Computed values

Calculations on SrCd (Pm-3m) with r2SCAN meta-GGA yield a d_NN(Sr–Cd) of 3.50 Å. With r2SCAN meta-GGA, we obtain for Cu2NiCo (P4/mmm) a formation energy from the elements of 0.14 eV/atom.